Simulation summary

## FePtNi$_2$ in P2/m
SevenNet-0 (machine-learned potential) results
unit cell volume (Z = 1): 49.73 Å³

## Sc3C2 in R-3m
r²SCAN+D4 results
unit cell volume (hexagonal axes, Z = 3): 249.4 Å³
volume per atom: 16.63 Å³

## AsSeBr in P2$_1$/m
PET-OMat-S+D3(BJ) (machine-learned potential) results
unit cell volume: 158.5 Å³
number of formula units Z: 2

## Rb$_3$Ag$_3$Bi$_2$ in R-3m
r²SCAN+rVV10 results
conventional cell volume (hexagonal axes): 811.7 Å³
number of formula units Z: 3

## WNb$_3$C$_3$ in R3m
MACE-MPA-0 (machine-learned potential) results
volume of the unit cell (hexagonal axes, 21 atoms): 256.8 Å³

## ordered TiGe$_{0.25}$Si$_{1.75}$ in C2
PET-OMat-S (machine-learned potential) results
unit cell volume (24 atoms): 345.6 Å³

## NiAs-type manganese antimonide in P6$_3$/mmc
r2SCAN results
unit cell volume: 86.76 Å³
number of atoms in the cell: 4
volume per atom: 21.69 Å³

## KBC4N4 in I41/a
r2SCAN results
volume of the conventional unit cell (40 atoms): 693.6 Å³

## Ca$_2$Rh$_5$GaP$_2$ in P4/mbm
r2SCAN results
cell volume: 312.6 Å³
number of formula units Z: 2

## BAl$_3$P$_2$As$_2$ in P3m1
PBEsol results
cell volume V (Z = 1): 155.0 Å³

## ScPb$_3$S$_4$ in Pm-3m
PBEsol results
unit cell volume: 190.6 Å³
number of formula units Z: 1

## Li3B2Cl9 in P21
r²SCAN+rVV10 results
unit cell volume: 598.4 Å³
number of atoms in the cell: 28